formula, space group, method, result
MnFe2Co3, P4/mmm, "r2SCAN, harmonic", top of the phonon spectrum by r2SCAN 329 cm⁻¹; lowest phonon among the waves that double the cell (negative if imaginary) by r2SCAN 84 cm⁻¹; ratio of the lowest phonon gap's upper edge to its lower (1 if there is no gap) by r2SCAN 1; harmonic heat capacity per volume at 298 K by r2SCAN 3.219 MJ/(m³·K)
LiEr4Ge4, Pnma, "r2SCAN, harmonic", top of the phonon spectrum by r2SCAN 370 cm⁻¹; lowest phonon among the waves that double the cell (negative if imaginary) by r2SCAN 28 cm⁻¹; ratio of the lowest phonon gap's upper edge to its lower (1 if there is no gap) by r2SCAN 1.07; root-mean-square displacement of Ge along one axis at 0 K by r2SCAN 0.0415 Å; mean frequency of Ge's vibrations by r2SCAN 155 cm⁻¹; mean force constant of Ge by r2SCAN 112 N/m